DFT results

r2SCAN gives orthorhombic Au2RuO5 (space group Amm2, orthorhombic) a net moment of 0.01 μB/formula unit.
r²SCAN+rVV10 predicts that tetragonal Rb3S2F (space group P4/mmm, tetragonal) has a magnetic moment per formula unit of 0.00 μB.
optB88-vdW gives orthorhombic Mn2CoNi3 (space group Cmmm, orthorhombic) (remark: another spin order may be lower) a net magnetic moment of 8.03 μB/formula unit.
r2SCAN predicts that tetragonal TiNi4Zn5 (space group P4/mmm, tetragonal) has a net magnetic moment of 0.00 μB per formula unit.